According to HSE06, Cd_{Ga} in Ga2O3 glass (remark: this method failed its lab check; a learned potential made the glass) has a std. dev. of the 0/-1 charge transition level (above VBM, over sites) of 0.12 eV.
At the HSE06 level, Co_{Si} in Si2N2O glass (remark: this method failed its lab check in oxides; a learned potential made the glass) shows a std. dev. of the -1/-2 charge transition level (above VBM, over sites) of 0.53 eV.
According to HSE06, Fe_{Si} in SiN1.333 glass (remark: this method failed its lab check in oxides; a learned potential made the glass) has a std. dev. of the -1/-2 charge transition level (above VBM, over sites) of 0.36 eV.
According to HSE06, Ti_{Si} in HfSiO4 glass (remark: this method failed its lab check; a learned potential made the glass; the carrier often lies away from the defect) has a std. dev. of the +1/0 charge transition level (above VBM, over sites) of 0.13 eV.
At the HSE06 level, Cu_{i} in SnO2 glass (remark: this method failed its lab check; a learned potential made the glass; often metastable) shows a std. dev. of the +2/+1 charge transition level (above VBM, over sites) of 0.14 eV.
At the HSE06 level, Pt_{i} in La2Si2O7 glass (remark: this method failed its lab check; a learned potential made the glass) shows a std. dev. of the +2/0 charge transition level (above VBM, over sites) of 0.23 eV.
At the HSE06 level, Ag_{i} in Si4N2O5 glass (remark: this method failed its lab check in oxides; a learned potential made the glass; HSE06 spreads holes too much in silica; often metastable; the carrier often lies away from the defect) shows a std. dev. of the +2/+1 charge transition level (above VBM, over sites) of 0.19 eV.
At the HSE06 level, Te on Si's site in amorphous SiO2 (remark: this method failed its lab check; a learned potential made the glass; HSE06 spreads holes too much in silica) shows a std. dev. of the +2/+1 charge transition level (above VBM, over sites) of 0.35 eV, a std. dev. of the +1/0 charge transition level (above VBM, over sites) of 0.27 eV and a std. dev. of the 0/-1 charge transition level (above VBM, over sites) of 0.40 eV.